Simulation summary

With r²SCAN+rVV10, we obtain for ZrTe5 (Cmcm) an incompressibility of 25 GPa. Calculations on GaCuPt (C2/m, no. 12) with r2SCAN yield an incompressibility of 163 GPa. With N12, we obtain for Cs3AuI2 (I4/mmm) an incompressibility of 8 GPa. With PBEsol, we obtain for MgTe (R3m, no. 160) an incompressibility of 36 GPa. Calculations on Al6MoHf (P4/mmm, no. 123) with r2SCAN yield an incompressibility of 131 GPa. With r2SCAN, we obtain for SnZn2Sc5 (I4/mcm, no. 140) an incompressibility of 75 GPa. Calculations on Ti2HfBeMg2Lu2O12 (I41/acd, no. 142) with r2SCAN yield an incompressibility of 166 GPa. With r²SCAN+rVV10, we obtain for Ag2SnTe3 (Cmc21) an incompressibility of 43 GPa.